Nb$_{2}$CoP [P2$_{1}$/m] by r2SCAN -> magnetic moment 0.65 μB per formula unit
ScHf$_{3}$Mn$_{8}$ [Cm] by r2SCAN -> total magnetic moment per formula unit 4.67 μB
AlBF6 [Fm-3m] by r2SCAN -> total spin moment per formula unit 0.00 μB
Ca2Bi3SbO12 [P312] by HSEsol -> total spin moment per formula unit 0.00 μB
wolframite-type MgWO$_{4}$ [P2/c] by r2SCAN+rVV10 -> magnetic moment 0.00 μB/formula unit
Al$_{2}$AsTe [P6$_{3}$/mmc] by r2SCAN -> magnetic moment 0.00 μB/formula unit
Fe$_{3}$VO$_{6}$ [Pc] by r2SCAN+U -> total spin moment 0.00 μB per formula unit
BaMn$_{2}$V$_{2}$O$_{8}$ [R$\bar{3}$] by r2SCAN+U -> net magnetic moment 0.00 μB per formula unit
BaSrMn$_{2}$O$_{6}$ [P$\bar{6}$m2] by PBE (remark: not the ground state) -> net magnetic moment 6.0 μB per formula unit
(H$_{3}$O)Br [R3m] by r2SCAN -> magnetic moment 0.00 μB/formula unit
MnHg7O2 [C2/m] by r2SCAN -> total magnetic moment per formula unit 0.00 Bohr magnetons
LiY$_{6}$Ni$_{2}$ [Immm] by PBEsol -> magnetic moment 0.00 μB/formula unit
Bi2BrF7 [Imm2] by r2SCAN+rVV10 -> total magnetic moment 0.00 μB/formula unit
BaPdSi [P2$_{1}$3] by PBE -> total magnetization 0.00 μB per formula unit
BOF [Pmn2$_{1}$] by r2SCAN -> magnetic moment per formula unit 0.00 μB
LiMnO$_{2}$ [I4$_{1}$/a] by r2SCAN+U -> net moment 0.00 μB/formula unit
FeCl$_{2}$ [C2/m] by r2SCAN+U+rVV10 -> net magnetic moment 0.00 μB/formula unit
TiHfTaNbO$_{8}$ [P$\bar{1}$] by HSEsol (remark: another spin order may be lower) -> total spin moment per formula unit 2.00 μB
yavapaiite-type BaZr(PO$_{4}$)$_{2}$ by r2SCAN -> net moment 0.00 μB/formula unit
V$_{3}$B$_{4}$ [Immm] by r2SCAN -> total magnetic moment per formula unit 0.00 Bohr magnetons
Pd$_{2}$Ag$_{4}$Sn [Cmmm] by r2SCAN+rVV10 -> magnetic moment per formula unit 0.00 μB
pyrochlore Pr$_{2}$Hf$_{2}$O$_{7}$ by r2SCAN (remark: 4f moments left out) -> total magnetization 0.00 μB per formula unit
MgGe$_{2}$Bi$_{2}$ [P3m1] by r2SCAN+rVV10 -> total magnetic moment 0.00 μB/formula unit
Fe$_{5}$Co$_{4}$Al [P4/mmm] by r2SCAN -> magnetic moment 0.00 μB per formula unit